Crystal, Functional, Remark, Result
F-43m InAs(110) on Pm-3m CsPbCl3(100), r2SCAN+rVV10 with HSE06 band edges, -, Ev(InAs) - Ev(CsPbCl3) 0.56 eV
Fm-3m PbSe(110) on P3121 Te(10-10), r2SCAN+rVV10 with HSE06 band edges, -, Ev(PbSe) - Ev(Te) 0.431 eV
P63/m Ba4Ta2O9(0001) on Fm-3m Na2O(111), r2SCAN+rVV10 with HSE06 band edges, -, Ev(Ba4Ta2O9) - Ev(Na2O) -0.85 eV; Ec(Ba4Ta2O9) - Ec(Na2O) 1.16 eV
film of Ba2OTe(001) on hexagonal MoTe2(0001), r2SCAN+rVV10 with HSE06 band edges, -, Ev(Ba2OTe) - Ev(MoTe2) 0.239 eV; Ec(Ba2OTe) - Ec(MoTe2) 1.45 eV
"film of InGaP2(001) [zincblende (100)] on ZnSnAs2(100), fit 4", HSE06, not checked against measurements, Ev(InGaP2) - Ev(ZnSnAs2) -0.49 eV; Ec(InGaP2) - Ec(ZnSnAs2) 0.64 eV
film of SrCN2(01-12) on Sb2Se3(101), r2SCAN+rVV10 with HSE06 band edges, -, Ev(SrCN2) - Ev(Sb2Se3) -0.325 eV; Ec(SrCN2) - Ec(Sb2Se3) 2.74 eV
film of YNiBi(110) on cubic LaAlO3(110), r2SCAN+rVV10 with HSE06 band edges, -, Ev(YNiBi) - Ev(LaAlO3) 4.04 eV; Ec(YNiBi) - Ec(LaAlO3) -0.61 eV
R-3m SnSb2Te4(0001) on P63/mmc MoSe2(0001), r2SCAN+rVV10 with HSE06 band edges, -, Ev(SnSb2Te4) - Ev(MoSe2) 0.497 eV; Ec(SnSb2Te4) - Ec(MoSe2) -0.686 eV
"film of cubic GeTe(111) on cubic C(111), fit 3", r2SCAN+rVV10 with HSE06 band edges, -, Ev(GeTe) - Ev(C) 1.29 eV; Ec(GeTe) - Ec(C) -3.73 eV
"film of AlAs(110) on CuInS2(110), fit 3", r2SCAN+rVV10 with HSE06 band edges, this method missed its lab check, Ev(AlAs) - Ev(CuInS2) 0.09 eV; Ec(AlAs) - Ec(CuInS2) 0.88 eV
film of BaMg2Sb2(10-11) on BaMg2Bi2(10-11), r2SCAN+rVV10 with HSE06 band edges, -, Ev(BaMg2Sb2) - Ev(BaMg2Bi2) -0.681 eV; Ec(BaMg2Sb2) - Ec(BaMg2Bi2) -0.0855 eV
"film of rhombohedral Ga2O3(10-11) on ScNbO4(010), fit 2", r2SCAN+rVV10 with HSE06 band edges, -, Ev(Ga2O3) - Ev(ScNbO4) -0.293 eV; Ec(Ga2O3) - Ec(ScNbO4) -0.794 eV
film of CaO(100) on La2O2Se(0001), r2SCAN+rVV10 with HSE06 band edges, -, Ev(CaO) - Ev(La2O2Se) -1.29 eV; Ec(CaO) - Ec(La2O2Se) 0.760 eV
film of Zn2PN3(100) on MgI2(0001), r2SCAN+rVV10 with HSE06 band edges, -, Ev(Zn2PN3) - Ev(MgI2) 1.42 eV; Ec(Zn2PN3) - Ec(MgI2) 1.49 eV
"film of GaAs(111)B on hexagonal CdS(0001)A, fit 2", r2SCAN+rVV10 with HSE06 band edges, -, Ev(GaAs) - Ev(CdS) 1.65 eV; Ec(GaAs) - Ec(CdS) 0.769 eV
I-42d AgAlTe2(101) on P42/mnm SnO2(110), r2SCAN+rVV10 with HSE06 band edges, -, Ev(AgAlTe2) - Ev(SnO2) 3.28 eV; Ec(AgAlTe2) - Ec(SnO2) 2.39 eV
film of InP(110) on AlInP2(100) [zincblende (110)], r2SCAN+rVV10 with HSE06 band edges, -, Ev(InP) - Ev(AlInP2) 0.265 eV; Ec(InP) - Ec(AlInP2) -0.540 eV
film of MgAl2O4(111) on hexagonal MoS2(0001), r2SCAN+rVV10 with HSE06 band edges, -, Ev(MgAl2O4) - Ev(MoS2) -0.332 eV; Ec(MgAl2O4) - Ec(MoS2) 5.49 eV
film of tetragonal PbTiO3(100) on PtP2(100), r2SCAN+rVV10 with HSE06 band edges, -, Ev(PbTiO3) - Ev(PtP2) -1.82 eV; Ec(PbTiO3) - Ec(PtP2) -0.72 eV
film of CaNb2O6(100) on CaNb2O4(010), r2SCAN+rVV10 with HSE06 band edges, -, Ev(CaNb2O6) - Ev(CaNb2O4) -4.91 eV; Ec(CaNb2O6) - Ec(CaNb2O4) -1.71 eV
film of Si3Ge(112) [diamond structure (110)] on AlGaAs2(112) [zincblende (110)], r2SCAN+rVV10 with HSE06 band edges, -, Ev(Si3Ge) - Ev(AlGaAs2) 0.332 eV; Ec(Si3Ge) - Ec(AlGaAs2) -0.593 eV
film of ZnSe(110) on CuCrO2(01-12), r2SCAN+rVV10 with HSE06 band edges, -, Ev(ZnSe) - Ev(CuCrO2) 0.0319 eV; Ec(ZnSe) - Ec(CuCrO2) -0.887 eV
film of hexagonal CdS(11-20) on GeS(100), r2SCAN+rVV10 with HSE06 band edges, -, Ev(CdS) - Ev(GeS) -1.08 eV; Ec(CdS) - Ec(GeS) -0.57 eV
film of Ba3P4(010) on hexagonal GaN(10-10), r2SCAN+rVV10 with HSE06 band edges, -, Ev(Ba3P4) - Ev(GaN) 1.51 eV; Ec(Ba3P4) - Ec(GaN) -0.620 eV